- Ti6Sr2O11N2 [Cm]: r2SCAN meta-GGA energy separation between the two highest valence bands 0.42 eV
- PtPbF6 [R-3m]: r2SCAN meta-GGA energy separation between the two highest valence bands 0.10 eV
- DySrCsCl6 [P312]: r2SCAN+rVV10 energy separation between the two highest valence bands 0.00 eV
- Nb2Sb2S7 [Imm2]: r2SCAN+rVV10 energy separation between the two highest valence bands 0.84 eV